LiGeTaO5 in P21/c was studied in r2SCAN, where its electron Frohlich coupling equals 3.55, its electron polaron binding equals 279 meV, its electron polaron mass equals 3.5 m_e, its hole Frohlich coupling equals 6.13 and its mean longitudinal polar phonon equals 75 meV.
laurionite-type Ba(OH)Cl was studied in r2SCAN, where its electron Frohlich coupling equals 3.70, its electron polaron binding equals 135 meV, its electron polaron mass equals 1.3 m_e and its mean longitudinal polar phonon equals 34 meV.
Ca$_2$TiO$_4$ in Fddd was studied in r2SCAN, where its electron Frohlich coupling equals 2.42, its electron polaron binding equals 159 meV, its electron polaron mass equals 1.1 m_e and its mean longitudinal polar phonon equals 64 meV.
Within r2SCAN+rVV10 and r2SCAN, ordered Mg$_{0.2}$Cd$_{0.8}$S in R3m is found to have an electron Frohlich coupling of 0.605, an electron polaron binding of 24 meV, an electron polaron mass of 0.20 m_e, a hole Frohlich coupling of 1.55 and a hole polaron binding of 62 meV.
Within r2SCAN, monticellite (CaMgSiO$_4$) in Pnma is found to have an electron Frohlich coupling of 2.17, an electron polaron binding of 162 meV, an electron polaron mass of 0.72 m_e, a hole Frohlich coupling of 7.30 and a mean longitudinal polar phonon of 73 meV.
NaAgMoO$_4$ in Pnma was studied in r2SCAN, where its electron Frohlich coupling equals 3.16, its electron polaron binding equals 118 meV, its electron polaron mass equals 1.7 m_e, its hole Frohlich coupling equals 6.04 and its mean longitudinal polar phonon equals 36 meV.
orthorhombic perovskite YScO$_3$ was studied in r2SCAN, where its electron Frohlich coupling equals 4.78, its electron polaron binding equals 369 meV, its hole Frohlich coupling equals 3.28, its hole polaron binding equals 249 meV and its mean longitudinal polar phonon equals 71 meV.
Within r2SCAN, LBO (LiB$_3$O$_5$) is found to have an electron Frohlich coupling of 2.34, an electron polaron binding of 240 meV, an electron polaron mass of 1.3 m_e, a hole Frohlich coupling of 5.96 and a mean longitudinal polar phonon of 100 meV.
Within r2SCAN+rVV10 and r2SCAN, Ca3SbP in Pnma is found to have an electron Frohlich coupling of 1.77, an electron polaron binding of 41 meV, an electron polaron mass of 1.1 m_e, a hole Frohlich coupling of 1.43, a hole polaron binding of 34 meV and a hole polaron mass of 0.70 m_e.
Within r2SCAN, SrZrO3 in Pnma is found to have an electron Frohlich coupling of 2.54, an electron polaron binding of 194 meV, an electron polaron mass of 1.2 m_e and a mean longitudinal polar phonon of 74 meV.
ordered Mg$_{0.5}$Zn$_{0.5}$S in P3m1 was studied in r2SCAN, where its electron Frohlich coupling equals 0.724, its electron polaron binding equals 34 meV, its electron polaron mass equals 0.26 m_e, its hole Frohlich coupling equals 1.59, its hole polaron binding equals 75 meV and its hole polaron mass equals 1.8 m_e.
Ge3N4 in I-43d was studied in r2SCAN, where its electron Frohlich coupling equals 0.641, its electron polaron binding equals 50 meV, its electron polaron mass equals 0.25 m_e and its mean longitudinal polar phonon equals 78 meV.
BaCa(BO$_3$)F in Cm was studied in r2SCAN, where its electron Frohlich coupling equals 3.98, its electron polaron binding equals 179 meV, its electron polaron mass equals 1.4 m_e, its hole Frohlich coupling equals 9.67 and its mean longitudinal polar phonon equals 43 meV.
ordered SiTe$_{1.5}$S$_{0.5}$ in Cm was studied in r2SCAN+rVV10 and r2SCAN, where its electron Frohlich coupling equals 0.331, its electron polaron binding equals 15 meV, its electron polaron mass equals 0.55 m_e, its hole Frohlich coupling equals 0.503, its hole polaron binding equals 23 meV and its hole polaron mass equals 1.4 m_e.
Within r2SCAN+rVV10 and r2SCAN, AgBiSeS in P63mc is found to have an electron Frohlich coupling of 0.689, an electron polaron binding of 14 meV, a hole Frohlich coupling of 1.62 and a hole polaron binding of 36 meV.
Within r2SCAN, RbAu(SeO4)2 in C2/m is found to have an electron Frohlich coupling of 6.06, a hole Frohlich coupling of 10.2 and a mean longitudinal polar phonon of 36 meV.
SnS in P$\bar{1}$ was studied in r2SCAN+rVV10 and r2SCAN, where its electron Frohlich coupling equals 0.701, its electron polaron binding equals 20 meV, its electron polaron mass equals 0.26 m_e, its hole Frohlich coupling equals 0.657, its hole polaron binding equals 19 meV and its hole polaron mass equals 0.28 m_e.
Within r2SCAN, CuGa$_3$P$_2$Se$_2$ in P$\bar{4}$m2 is found to have an electron Frohlich coupling of 0.129, an electron polaron binding of 4.8 meV, an electron polaron mass of 0.12 m_e, a hole Frohlich coupling of 0.298, a hole polaron binding of 11 meV and a hole polaron mass of 0.59 m_e.
Within r2SCAN+rVV10 and r2SCAN, Hg(IO$_3$)$_2$ in P2$_1$ is found to have an electron Frohlich coupling of 5.11, an electron polaron binding of 199 meV, a hole Frohlich coupling of 4.72, a hole polaron binding of 183 meV and a mean longitudinal polar phonon of 36 meV.
K$_2$HgO$_2$ in I4/mmm was studied in r2SCAN, where its electron Frohlich coupling equals 3.70, its electron polaron binding equals 137 meV, its electron polaron mass equals 3.1 m_e, its hole Frohlich coupling equals 6.92 and its mean longitudinal polar phonon equals 34 meV.
AgWSbO$_6$ in P$\bar{3}$1c was studied in r2SCAN, where its electron Frohlich coupling equals 2.91, its electron polaron binding equals 114 meV, its electron polaron mass equals 1.3 m_e, its hole Frohlich coupling equals 3.72, its hole polaron binding equals 169 meV and its hole polaron mass equals 4.2 m_e.
Bi2Sn2Se5 in P-3m1 was studied in r2SCAN+rVV10 and r2SCAN, where its electron Frohlich coupling equals 0.494, its electron polaron binding equals 8.4 meV, its electron polaron mass equals 0.20 m_e and its mean longitudinal polar phonon equals 17 meV.
Ag$_2$MgSnSe$_4$ in I$\bar{4}$2m was studied in r2SCAN+rVV10 and r2SCAN, where its electron Frohlich coupling equals 0.222, its electron polaron binding equals 6.0 meV, its electron polaron mass equals 0.10 m_e, its hole Frohlich coupling equals 0.555, its hole polaron binding equals 15 meV and its hole polaron mass equals 0.79 m_e.
Tl$_2$CuAsO$_4$ in P2$_1$ was studied in r2SCAN, where its electron Frohlich coupling equals 3.36, its electron polaron binding equals 85 meV, its electron polaron mass equals 1.8 m_e, its hole Frohlich coupling equals 7.72 and its mean longitudinal polar phonon equals 24 meV.
Within r2SCAN, TiGeO$_4$ in Cmmm is found to have an electron Frohlich coupling of 1.79, an electron polaron binding of 153 meV, an electron polaron mass of 0.95 m_e, a hole Frohlich coupling of 2.81, a hole polaron binding of 243 meV and a hole polaron mass of 3.0 m_e.
Ba$_3$SrSn$_4$O$_{12}$ in Pmmm was studied in r2SCAN, where its electron Frohlich coupling equals 1.45, its electron polaron binding equals 79 meV, its electron polaron mass equals 0.27 m_e, its hole Frohlich coupling equals 4.39, its hole polaron binding equals 249 meV and its mean longitudinal polar phonon equals 53 meV.
Within r2SCAN, Ba$_7$Ti$_2$Ta$_4$O$_{21}$ in R$\bar{3}$m is found to have an electron Frohlich coupling of 6.07, a hole Frohlich coupling of 4.97, a hole polaron binding of 326 meV and a mean longitudinal polar phonon of 62 meV.
YNb$_3$S$_6$ in P6$_3$/mcm was studied in r2SCAN, where its electron Frohlich coupling equals 0.283, its electron polaron binding equals 7.4 meV, its electron polaron mass equals 0.53 m_e, its hole Frohlich coupling equals 0.281, its hole polaron binding equals 7.4 meV and its hole polaron mass equals 0.52 m_e.
BaY$_2$S$_4$ in Pnma was studied in r2SCAN+rVV10 and r2SCAN, where its electron Frohlich coupling equals 1.58, its electron polaron binding equals 61 meV, its electron polaron mass equals 0.72 m_e, its hole Frohlich coupling equals 2.23, its hole polaron binding equals 88 meV and its hole polaron mass equals 1.8 m_e.
Within r2SCAN, CaAgScF$_6$ in P4$_2$nm is found to have an electron Frohlich coupling of 4.25, an electron polaron binding of 218 meV, an electron polaron mass of 1.9 m_e, a hole Frohlich coupling of 17.2 and a mean longitudinal polar phonon of 48 meV.
Within r2SCAN+rVV10 and r2SCAN, Pb2PdBr6 in P21/c is found to have an electron Frohlich coupling of 5.63 and a mean longitudinal polar phonon of 13 meV.
Within r2SCAN, ScInTeO$_6$ in P$\bar{3}$1c is found to have an electron Frohlich coupling of 1.49, an electron polaron binding of 102 meV, an electron polaron mass of 0.49 m_e and a mean longitudinal polar phonon of 67 meV.